Calculated properties

compound  symmetry  functional  result
monoclinic sodium niobium vanadium nitride Na2NbVN4  Pc, #7  r2SCAN meta-GGA  cell volume 231.4 Å³; number of atoms in the cell 16
rhombohedral LuSiO  R-3m, #166  GGA-PBEsol  unit-cell volume (hexagonal axes) 286.4 Å³; number of atoms in the cell 18
orthorhombic GdY2Cu3In3 intermetallic  Amm2, #38  r2SCAN meta-GGA  unit cell volume (18 atoms) 379.1 Å³; volume per atom 21.06 Å³
hexagonal LaSc2Ni9 intermetallic  P6_3/mmc, #194  r2SCAN meta-GGA  conventional cell volume (Z = 2) 326.4 Å³; volume per atom 13.60 Å³
wurtzite BeTe  -  DFT-LDA  conventional cell volume (4 atoms) 85.16 Å³
orthorhombic zinc tin phosphide ZnSnP2  Pmc2_1, #26  r2SCAN meta-GGA  cell volume V 180.6 Å³; number of formula units Z 2
orthorhombic FeRb2Ge2O6  C222_1, #20  PBE+U  conventional cell volume 765.2 Å³; number of atoms in the cell 44
orthorhombic VCrRhIr intermetallic  Pmmm, #47  r2SCAN meta-GGA  volume of the unit cell (4 atoms) 54.12 Å³